First-principles data

HSE06 predicts that Tl3U3HfS8 [R-3m] has a calculated bandgap energy of 0.00 eV.
r²SCAN gives Zr2Si2SeS [P4mm] an absorptive part of the interband relative permittivity at 0.5 eV of 68, an absorptive part of the interband relative permittivity at 0.75 eV of 16, an absorptive part of the interband relative permittivity at 1 eV of 9.6, an absorptive part of the interband relative permittivity at 1.25 eV of 14, an absorptive part of the interband relative permittivity at 1.5 eV of 11 and an absorptive part of the interband relative permittivity at 2 eV of 12.
r²SCAN+rVV10 predicts that Li2RbIBr2 [P21/m] has a formation energy of -1.67 eV per atom.
r²SCAN+U+rVV10 gives VPuBr6 [C2/m] an absolute local spin moment on Pu including SOC of 4.09 Bohr magnetons, an absolute local spin moment on V including SOC of 2.37 Bohr magnetons and a total spin mag. moment incl. SO coupling of 6.87 μB per formula unit.
r²SCAN predicts that NdNaS2 [R-3m] (at 300 K) has a size of cubic forces relative to harmonic forces in per cent for classical thermal motion of 21, a percent of heat-carrying phonon scattering due to four-phonon processes of 11 and a wave-like tunneling share of κL in percent of 3.
r²SCAN gives In9Pd4Tb11 [Cmmm] an occupation n_5p per In atom of 2.3 and an indium 5p band centre (filled states only, Fermi level at zero) of -2.15 eV.
r²SCAN+rVV10 with HSE06 band edges predicts that AlSb(100)/Cu2CdSnTe4(001) has a ΔEv (AlSb relative to Cu2CdSnTe4) of 0.52 eV and a ΔEc (AlSb relative to Cu2CdSnTe4) of 1.56 eV.
r²SCAN gives the (110) surface of Ca3Ti2O7 [Cmc21] (ending in O (out of CaO) over Ca (out of CaO) and O, from the bulk band edges) a surface ionization potential (IP) of 6.14 eV.
r²SCAN predicts that ZnCuLa [C2/m] has a worst-axis ρ0λ of 22.9 ×10⁻¹⁶ Ω m².
LDA predicts that Mn2GeSn [P4/mmm] (remark: not the ground state; doubtful: it relaxed to a cell whose proportions differ from the given one's by over 8%) has a formation energy of 0.18 eV per atom.
r²SCAN+rVV10 gives SnHgS [P21/m] a dNN(Sn–S) of 2.62 angstrom and a NN Hg–Hg separation of 3.05 angstrom.
r²SCAN predicts that Sn4Pd3RhLa2 [P-4m2] has an average net Bader charge per La atom of 1.61 e, an average net Bader charge per Rh atom of -0.88 e, an average net Bader charge per Pd atom of -0.96 e and an average net Bader charge per Sn atom of 0.14 e.